Computed values

When orthorhombic CoNiIr4 (Cmc2_1) is calculated with r²SCAN, the maximum ρλ over the transport axes is 15.5 ×10⁻¹⁶ Ω m².